[r2SCAN with HSE06 band edges] stannite CuZn2InS4 [I-42m], Al on Zn's site, in the growth that favours it most: formation energy with Fermi level at valence band top (charge +1) = -0.87 eV, formation energy with Fermi level at valence band top (charge 0) = 1.15 eV
[r2SCAN] Ti4NbB6 [Cmmm]: mean Bader charge (Ti) = 1.31 e, mean Bader charge (Nb) = 1.45 e, mean Bader charge (B) = -1.12 e
[r2SCAN] monoclinic CsHSO4: hole mass (at 20° from the normal to the bc plane) = 32 m_e
[r2SCAN] NaCuAl2Se4 [I-4]: mean electron mass = 0.19 m_e
[G0W0 from r2SCAN] rock-salt YTe [Fm-3m]: lifetime of electrons at 2 eV by G0W0 = 2.9 fs, inelastic mean free path of electrons at 2 eV by G0W0 = 1.4 nm, inelastic mean free path of electrons at 5 eV by G0W0 = 0.7 nm
[r2SCAN] simple hexagonal Sn: interband ε2 (3 eV) = 5.6, interband ε2 (5 eV) = 5.1
[r2SCAN+rVV10] Cs2PdBi2 [Cmcm]: volume = 39.9 Å³/atom
[r2SCAN+rVV10] Mn3PS8 [R-3m]: shear modulus = 27.7 GPa, Young's modulus = 68.0 GPa, Poisson ratio = 0.23, density = 3.41 g/cm³, hydrostatic bulk modulus = 30.0 GPa, universal anisotropy index = 9.2
[HSE06+SOC] LuBi3O6 [R-3], electrons: Seebeck coefficient at 300 K (doping 1e+18 per cm³) = -616 μV/K, Seebeck coefficient at 300 K (doping 1e+19 per cm³) = -418 μV/K, Seebeck coefficient at 300 K (doping 1e+20 per cm³) = -227 μV/K, Seebeck coefficient at 300 K (doping 1e+21 per cm³) = -71 μV/K
[HSE06] VSe4 [P4/mcc]: calculated band gap = 0.00 eV
[r2SCAN] NaCu4As2 [R-3m]: colour CIELAB (L*) = 71, colour CIELAB (a*) = -4, colour CIELAB (b*) = -1, colour CIELAB (C*) = 4
[PBE0] hexagonal GeO2, Mg(Ge) defect (remark: the host may rearrange around Mg_Ge(0)): transition level above valence band (0/-1) = 2.85 eV